Calculated properties

Formula  Space group  Method  V_zz(H) [×10²¹ V/m²]  Asymmetry parameter of the electric field gradient at H  Magnitude of C_Q(H) [MHz]  max. NQR freq. (H) [MHz]
rhombohedral UHSe₂  R3m, no. 160  r2SCAN+rVV10  -0.59  0.00  0.041  0.031